Calculated properties

According to PET-OMAD-S (machine-learned potential), Cd2STe (R3m) has a unit cell volume (hexagonal axes, 12 atoms) of 350.9 Å³.